Simulation summary

compound; space group; functional; remark; bulk modulus B_0 [GPa]
TiRuIrGa; F-43m, #216; LDA; -; 269
Zn₅Ag; P4/mmm, #123; MACE-MPA-0 (machine-learned potential); doubtful: the cell is unstable against strain in DFT; 68
terbium trialuminide; R-3m, #166; r2SCAN; -; 77
Y4SnTe3; Cmmm; r2SCAN+rVV10; -; 63